Computed values

EAM (force field) predicts that NiCu4 (I4/mmm) has a volume of the unit cell of 116.5 Å³ and a number of formula units Z of 2.
r2SCAN+rVV10 predicts that Sc2SrSe4 (P2/m) has a unit cell volume (Z = 1) of 187.7 Å³.
PBEsol predicts that CdInGaSe4 (P222) has a conventional cell volume of 187.9 Å³ and a number of formula units Z of 1.
HSE06 predicts that Sn3Ag3Cu3GeSi6P12 (R3m) has a conventional cell volume (hexagonal axes) of 1591 Å³, a number of atoms in the cell of 84 and a volume per atom of 18.94 Å³.